CGe2MoWY2 [Cm], under uniaxial strain of -3% in the [001] direction; DFT-PBEsol; total energy per atom referenced to zero strain: 7.663 meV per atom; σ (uniaxial, tension positive): -4.416 GPa
ordered Ge0.875Si0.125 [P-4m2], under uniaxial strain of +2% in the [100] direction; DFT (r2SCAN); total energy per atom referenced to zero strain: 3.606 meV per atom; σ (uniaxial, tension positive): 2.957 GPa
β-molybdenum digermanide, biaxially strained by -2.4% in the (100) plane; PET-OMat-S (machine-learned potential); total energy per atom referenced to zero strain: 19.11 meV per atom; average in-plane stress (tensile positive): -8.774 GPa
MgSeO4 (magnesium selenate) [I-4], biaxially strained by +1.5% in the (001) plane; DFT-PBEsol; total energy per atom referenced to zero strain: 0.405 meV per atom; average in-plane stress (tensile positive): 0.225 GPa
ordered W0.5Mo0.5O3 [R3m], biaxially strained by -0.5% in the (0001) plane; DFT-PBEsol; total energy per atom referenced to zero strain: 0.553 meV per atom; average in-plane stress (tensile positive): -1.162 GPa
CoCuSe4Sn [Imma], biaxially strained by +2% in the (001) plane; PET-OMAD-S (machine-learned potential); total energy per atom referenced to zero strain: 5.233 meV per atom; average in-plane stress (tensile positive): 2.010 GPa
CSiZr2 [P63/mmc], biaxially strained by +0.5% in the (0001) plane; MACE-MPA-0 (machine-learned potential); total energy per atom referenced to zero strain: 0.721 meV per atom; average in-plane stress (tensile positive): 1.411 GPa
Cd2MgTe3 [Cmc21], under uniaxial strain of -0.75% in the [001] direction; MACE-MPA-0 (machine-learned potential); total energy per atom referenced to zero strain: 0.305 meV per atom; σ (uniaxial, tension positive): -0.360 GPa